crystal & space group & case & method & (-1/0) acceptor level above the valence band [eV] & (-1/0) acceptor level below the conduction band [eV] \\
\hline
Ca1 Ge1 Mg3 N4 & Cm & C$_{\mathrm{N}}$ defect, site 2a at 0.14 0 0.54 & r2SCAN with HSE06 band edges & 1.05 & 1.27 \\